According to PBEsol+DMFT, AgFeS<sub>2</sub> (silver iron disulfide) in P6<sub>3</sub>/mmc has a Sommerfeld coefficient γ of 41.88 mJ/(mol K²).

According to PBEsol+DMFT, Mg<sub>2</sub>HfTiP<sub>3</sub>N in C2/m has a Sommerfeld coefficient γ of 2.416 mJ/(mol K²).

At the PBEsol+DMFT level, Zr<sub>2</sub>IrCo<sub>3</sub> in R-3m shows a Sommerfeld coefficient γ of 24.414 mJ/(mol K²).

At the PBEsol+DMFT level, TaV<sub>5</sub>N<sub>3</sub> in Cm shows a Sommerfeld coefficient γ of 14.355 mJ/(mol K²).

At the PBEsol+DMFT level, Ni<sub>3</sub>AuIn<sub>2</sub> in P6/mmm shows a Sommerfeld coefficient γ of 15.510 mJ/(mol K²).

According to PBEsol+DMFT, TaTiC in Pmmn has a Sommerfeld coefficient γ of 4.521 mJ/(mol K²).

According to PBEsol+DMFT, TiW<sub>7</sub> in P4/mmm has a Sommerfeld coefficient γ of 6.912 mJ/(mol K²).

At the PBEsol+DMFT level, μ-Nb6Co7 in R-3m shows a Sommerfeld coefficient γ of 67.67 mJ/(mol K²).

At the PBEsol+DMFT level, CaPtPdGe2 in I-4m2 shows a Sommerfeld coefficient γ of 5.855 mJ/(mol K²).

According to PBEsol+DMFT, Fe<sub>4</sub>Al<sub>3</sub>Si in P4/mmm has a Sommerfeld coefficient γ of 34.616 mJ/(mol K²).

At the PBEsol+DMFT level, Co<sub>3</sub>P (tricobalt phosphide) in I-4 (in the unit cell of Mn<sub>3</sub>P) shows a Sommerfeld coefficient γ of 41.20 mJ/(mol K²).

According to PBEsol+DMFT, Ni<sub>2</sub>Cu in I4<sub>1</sub>/amd has a Sommerfeld coefficient γ of 28.500 mJ/(mol K²).

According to PBEsol+DMFT, Ta2NbAsSb2 in Amm2 has a Sommerfeld coefficient γ of 2.916 mJ/(mol K²).

At the PBEsol+DMFT level, HfNbCN in R3m shows a Sommerfeld coefficient γ of 3.372 mJ/(mol K²).

At the PBEsol+DMFT level, the (001) surface of HfVGe in P4/nmm (7.2 Å film) shows a Sommerfeld coefficient γ of 12.489 mJ/(mol K²).

At the PBEsol+DMFT level, TiZrWN<sub>3</sub> in P-6 shows a Sommerfeld coefficient γ of 7.722 mJ/(mol K²).

According to PBEsol+DMFT, Sc<sub>2</sub>TiIn<sub>3</sub> in P4/mmm has a Sommerfeld coefficient γ of 21.774 mJ/(mol K²).

According to PBEsol+DMFT, Ta<sub>2</sub>CuRuNi<sub>2</sub>Ga<sub>2</sub> in C222 (in the unit cell of V<sub>2</sub>CuRuNi<sub>2</sub>Ga<sub>2</sub>) has a Sommerfeld coefficient γ of 9.888 mJ/(mol K²).

At the PBEsol+DMFT level, TaCrGe in P-62m shows a Sommerfeld coefficient γ of 3.984 mJ/(mol K²).

At the PBEsol+DMFT level, Ti<sub>2</sub>HfSb in P4/mmm shows a Sommerfeld coefficient γ of 12.040 mJ/(mol K²).

According to PBEsol+DMFT, FeB-type TiSi in Pnma (+1% biaxial strain in the (001) plane, other dimensions held) has a Sommerfeld coefficient γ of 1.312 mJ/(mol K²).

At the PBEsol+DMFT level, VCrP in P-31m shows a Sommerfeld coefficient γ of 5.250 mJ/(mol K²).

According to PBEsol+DMFT, MgFe<sub>6</sub>Ge<sub>4</sub> in R-3m has a Sommerfeld coefficient γ of 220.4 mJ/(mol K²).

According to PBEsol+DMFT, Ir3Co in R-3m has a Sommerfeld coefficient γ of 19.928 mJ/(mol K²).